cubic Sr₂VWO₆ [Fm3̄m, cubic]; r²SCAN+U; unit-cell volume (40 atoms): 497.6 Å³; volume per atom: 12.44 Å³
tetragonal BeMgSe₂ [P4̄m2, tetragonal]; r²SCAN+D4; unit cell volume (4 atoms): 85.04 Å³
sodium chloride; RPBE; unit-cell volume: 200.9 Å³; number of formula units Z: 4; volume per atom: 25.11 Å³
monoclinic tellurium [C2, monoclinic]; PET-MAD-S 1.6 (machine-learned potential); cell volume: 219.1 Å³; number of atoms in the cell: 6
tetragonal W₃Cu₂ [I4/mmm, tetragonal]; HSE12s+SOC; unit cell volume: 143.8 Å³; number of atoms in the cell: 10; volume per atom: 14.38 Å³
trigonal Ti₃Ag₂B₄ [P3̄m1, trigonal]; r2SCAN; unit-cell volume: 104.5 Å³; number of formula units Z: 1; volume per atom: 11.61 Å³
tausonite (strontium titanate); revTPSS; volume of the conventional unit cell (Z = 1): 60.62 Å³
orthorhombic Sr₆Pd₅ [Immm, orthorhombic]; r2SCAN; volume of the unit cell: 614.7 Å³; number of formula units Z: 2; volume per atom: 27.94 Å³
trigonal ordered In₀.₂₅Al₀.₇₅N [P3m1, trigonal]; PBEsol; volume of the conventional unit cell (8 atoms): 93.16 Å³
monoclinic KH₃TeO₄ [P2₁, monoclinic]; r²SCAN+rVV10; unit-cell volume: 240.8 Å³; number of atoms in the cell: 18
Ta2CoNi3 [R-3m]; PBEsol; unit-cell volume (hexagonal axes): 223.2 Å³; number of atoms in the cell: 18; volume per atom: 12.40 Å³
tetragonal NaCa₂GaO₄ [I4̄2m, tetragonal]; HSE06; unit cell volume (Z = 2): 241.6 Å³; volume per atom: 15.10 Å³